Simulation summary

Task: estimate the PET-OMat-S (machine-learned potential) result for HfZr₅Ga₃N₃ (Cm, monoclinic).
Answer: volume of the conventional unit cell 388.5 Å³ and number of atoms in the cell 24

Task: estimate the r²SCAN result for δ′-LiAl3 (Pm-3m).
Answer: volume of the conventional unit cell 63.84 Å³ and number of formula units Z 1

Task: estimate the SevenNet-0 (machine-learned potential) result for NbO (Pm-3m).
Answer: unit-cell volume (6 atoms) 77.52 Å³ and volume per atom 12.92 Å³

Task: estimate the PBE result for Li₄SeS (P4/mmm, tetragonal).
Answer: volume of the unit cell 100.8 Å³, number of formula units Z 1 and volume per atom 16.81 Å³

Q: What does PBEsol give for fluorite-type CoSi2 (Fm-3m)?
A: The unit cell volume is 151.2 Å³ and the number of atoms in the cell is 12.

Q: What does PBE+U give for MgVB₃O₇ (Cmme, orthorhombic)?
A: The unit cell volume (48 atoms) is 424.8 Å³.

Q: What does r²SCAN give for Ge₂Si₃ (C2/m, monoclinic)?
A: The cell volume V is 421.6 Å³, the number of atoms in the cell is 20 and the volume per atom is 21.08 Å³.

Q: What does PBE give for HfZrCu (I4mm, tetragonal)?
A: The volume of the unit cell is 115.0 Å³ and the number of atoms in the cell is 6.

Q: What does r2SCAN+rVV10 give for orthorhombic InS (Pnnm, orthorhombic)?
A: The unit cell volume is 190.3 Å³, the number of atoms in the cell is 8 and the volume per atom is 23.79 Å³.

Q: What does r2SCAN+rVV10 give for NaMgBr₃ (R3̄, rhombohedral)?
A: The unit-cell volume (hexagonal axes, 30 atoms) is 802.5 Å³.

Task: estimate the HSE06 result for Sr₂RuCdO₆ (C2/m, monoclinic).
Answer: unit-cell volume 267.7 Å³, number of formula units Z 2 and volume per atom 13.38 Å³

Q: What does r²SCAN give for Hf₂NbIn (Fm3̄m, cubic)?
A: The conventional cell volume is 328.5 Å³, the number of atoms in the cell is 16 and the volume per atom is 20.53 Å³.